Calculated properties

Within DFT (r2SCAN), NiTi3Zn2 (P4mm, No. 99) (remark: the magnetic order is undecided) is found to have a net magnetization of 0.0 μB per atom.
As3LiSi2 (Cc, No. 9) was studied in r2SCAN+rVV10, where its theoretical density equals 3.77 g cm⁻³, its ΔE vs. competing phases equals 31 meV/atom and its E_coh equals 3.66 eV atom⁻¹.
Within DFT (r2SCAN), amorphous Fe83P12Mo5 (remark: a learned potential made the glass) is found to have a specific heat capacity in the harmonic approximation at 500 K of 0.439 kJ/(kg K) and a specific heat capacity in the harmonic approximation at 600 K of 0.444 kJ/(kg K).
Au3Mo on amorphous HfO2 was studied in DFT (r2SCAN) (remark: a learned potential made the glass), where its electrode work function (WF) after interface cleavage equals 4.784 eV and its unrelaxed W_sep equals 0.847 J m⁻².
Within TASK, Ga2Mg2S4Se (P-3m1, No. 164) is found to have a theoretical offset of the lowest direct gap above the band gap from the TASK meta-GGA of 0.00 eV.
Within DFT (r2SCAN), Mo2Ti6Zn (C2/m, No. 12) is found to have a Zn NQCC (absolute value) of 3.38 MHz and a highest ν_NQR(Zn) of 0.923 MHz.
Li3N3U (I4mm, No. 107) was studied in DFT (r2SCAN), where its elastic shear modulus equals 52 GPa and its Young's modulus equals 128 GPa.
CrMn2Zn (Fm-3m) was studied in DFT (r2SCAN), where its plasma frequency ω_p equals 4.73 eV, its rms electron group velocity at E_F equals 5.15 ×10⁵ m/s, its ρλ equals 13.3 ×10⁻¹⁶ Ω m² and its transport spin polarization equals 83 %.
C20H14I2N4O2 (P-1, No. 2) was studied in r2SCAN+rVV10, where its m_e* (28° from [1−10]) equals 1.5 m0 and its m_e* (2° from [110]) equals 2.6 m0.
Within DFT (r2SCAN), K2Li2NpS4 (C2/m, No. 12) is found to have an E_coh of 4.02 eV atom⁻¹, a theoretical density of 3.62 g cm⁻³ and a DFT+SOC formation energy of -1.678 eV atom⁻¹.
Within r2SCAN+rVV10, C9H11CdClN6O (P-1, No. 2) is found to have a chlorine electric field gradient (V_zz) of 9.55 ×10²¹ V/m², an asymmetry parameter of the electric field gradient at Cl of 0.05, a Cl NQCC (absolute value) of 18.9 MHz and a highest ν_NQR(Cl) of 9.44 MHz.
HfN3Y2 (P-3m1, No. 164) was studied in r2SCAN, harmonic, where its upper limit of the r2SCAN phonon spectrum equals 572 cm^-1, its minimum r2SCAN phonon frequency at cell-doubling zone-boundary points (negative if imaginary) equals 67 cm^-1 and its r2SCAN upper-to-lower edge frequency ratio of the lowest phonon band gap (1 if no gap) equals 1.323.
Within DFT (r2SCAN), Co2La3Zn9 (Immm, No. 71) is found to have a density of electronic states at ε_F of 0.64 per eV per atom.
ScZr8 (I4/mmm, No. 139) was studied in MACE-MPA-0 (machine-learned potential), where its C44 equals 46.12 GPa, its Poisson's ratio (Voigt–Reuss–Hill average) equals 0.357, its longitudinal wave velocity of the polycrystalline aggregate equals 4.246 km s⁻¹, its aggregate shear-wave velocity V_S equals 2.005 km s⁻¹ and its elastic Debye temperature θ_D equals 235.3 K.
Within r2SCAN+rVV10, O6SbScTi (P-31c, No. 163) is found to have a net magnetization of 0.0 μB per atom.
RbNiRuBr6 (P312) was studied in r2SCAN+U+rVV10, where its electron effective mass in the ab plane equals 17 m0.